DFT results

r²SCAN+rVV10 gives Ru(0001) on YAlO3(100) (remark: this method failed a lab check: a work of adhesion's change between two substrates) an interface separation energy of 1.59 J/m^2, a Wad (capped at 2γ_metal) of 1.59 J/m^2 and a Young–Dupré contact angle of 121 °.

r²SCAN+rVV10 gives cubic InP(110) with a rhombohedral Sr2NBr(10-14) overlayer a work of separation per unit area of 0.769 J/m^2, a shortest film–substrate distance of 2.23 Å and an interfacial dipole of -2.11 eV.